First-principles data

compound, system, theory, net spin moment at charge 0 [μ_B]
Si, defect pair of a substitutional N impurity and a substitutional Sb impurity (N(Si)–Sb(Si)), HSE06, 0